- La2Ru3CoIn4 intermetallic (P-4m2): optB88-vdW (remark: doubtful: it includes the strain energy of another functional's geometry) formation energy -0.02 eV/atom